Calculated properties

Formula; Space group; System; Method; Result
BaSnN2; R-3m; -; r2SCAN; calculated VBM–CBM gap 1.13 eV
BP3N6; Cc; no spin; PBE; "theoretical density 3.22 g/cm3; E_coh 5.17 eV per atom"